DFT results

formula, space group, theory, energy above hull [meV/atom], cohesive energy [eV/atom], states at Fermi level [per eV per atom], unenhanced Sommerfeld coefficient [mJ/(mol K²)], density [g/cm³]
LaPd2In2, I4/mmm, DFT (r2SCAN), 76, 4.11, 0.67, 7.90, 8.48